Computed values

According to DD-r2SCANH with spin-orbit coupling, ZnAlAsSe (space group P3m1) has an energy by which the lowest direct gap exceeds the band gap with the DD-r2SCANH functional of 0.00 eV.